W2SmTlO8 (C2/c, No. 15)
functional: DFT-r2SCAN
cell volume V (Z = 4): 658.6 Å³

AuInO2 (P3m1)
functional: DFT-PBEsol
volume of the unit cell (Z = 1): 65.98 Å³